Computed values

orthorhombic TiCrRu4Ir2 [Cmmm, #65]
functional: DFT-HSE06
remark: doubtful: the cells may be in different spin or electronic states, so their differences needn't come from the stated change
energy relative to the composition-weighted average of TiCrIr6 and TiCrRu6 in their P4/mmm forms: 10.97 meV atom⁻¹